First-principles data

compound & symmetry & theory & cell volume V [Å³] & number of formula units Z \\
\hline
Ti6Co7Al17 & Fm-3m, #225 & r2SCAN & 1631 & 4 \\